Calculated properties

- CuSe in Fm-3m: MACE-MPA-0 (machine-learned potential) conventional cell volume 136.9 Å³, number of formula units Z 4
- K2InScS4 in P-3m1: r²SCAN-L unit cell volume 186.6 Å³, number of formula units Z 1
- WMoN2 in C2/c: PET-MAD-S 1.6 (machine-learned potential) (remark: doubtful: the cells may differ in a second way, such as a distortion that only some of them made, so their differences needn't come from the stated change) volume of the conventional unit cell 319.6 Å³, number of atoms in the cell 32
- BaCdPt2Al in I-4m2, No. 119: HSEsol volume of the unit cell (10 atoms) 218.3 Å³
- LaCe2MoN5 in I4/mcm, No. 140: r²SCAN unit cell volume (36 atoms) 535.0 Å³
- BaSrThO4 in Pmc21, No. 26: r²SCAN cell volume V (14 atoms) 254.8 Å³, volume per atom 18.20 Å³
- Ru3Rh in Pm-3m, No. 221: PBEsol unit-cell volume 53.50 Å³, number of formula units Z 1
- Be7TaO9F in P2221, No. 17: r²SCAN volume of the conventional unit cell (36 atoms) 289.4 Å³, volume per atom 8.040 Å³
- Rh2Zn4GeSi in P-6m2, No. 187: r²SCAN cell volume 118.4 Å³, number of formula units Z 1
- BaCoS2O8 in C2/m, No. 12: PBEsol conventional cell volume 329.8 Å³, number of formula units Z 2, volume per atom 13.74 Å³
- Mg2NbAg3 in P4/mmm, No. 123: r²SCAN+SOC conventional cell volume 106.0 Å³, number of atoms in the cell 6
- Sr2ZrPbO6 in Pmm2, No. 25: SevenNet-l3i5 (machine-learned potential) unit-cell volume 154.5 Å³, number of formula units Z 1, volume per atom 15.45 Å³
- BaIr2Ga2 in Fddd, No. 70: r²SCAN cell volume 863.6 Å³, number of formula units Z 8
- Cu2ZnTiS2Se2 in Fmm2: CAM-B3LYP volume of the conventional unit cell (Z = 4) 671.5 Å³
- Cu5Ni in P4/mmm, No. 123: PBEsol cell volume V (Z = 1) 66.93 Å³
- Bi2Mo3O12 in Pbcn, No. 60: r²SCAN volume of the conventional unit cell (68 atoms) 1484 Å³
- NbSn3S5Se3 in Cm: PBEsol unit cell volume 576.3 Å³, number of atoms in the cell 24
- Y4BiTe3 in Fmmm: r²SCAN volume of the conventional unit cell (32 atoms) 955.8 Å³
- SrAuIn6 in P4/mmm, No. 123: r²SCAN volume of the unit cell 215.5 Å³, number of atoms in the cell 8
- CdHgZn2Se4 in I-4, No. 82: MACE-MPA-0+D3(BJ) (machine-learned potential) volume of the conventional unit cell 412.1 Å³, number of formula units Z 2
- Ag3Hg2In3Te8 in P-4, No. 81: r²SCAN volume of the conventional unit cell (Z = 1) 550.9 Å³, volume per atom 34.43 Å³
- Nd7CO10 in P-1, No. 2: r²SCAN cell volume 1125 Å³, number of atoms in the cell 72
- Sr3Mg7Ag4 in C2/m, No. 12: r²SCAN cell volume (Z = 2) 717.4 Å³, volume per atom 25.62 Å³
- ordered ScSe0.25S0.75 in Cmmm, No. 65: r²SCAN cell volume V (16 atoms) 293.8 Å³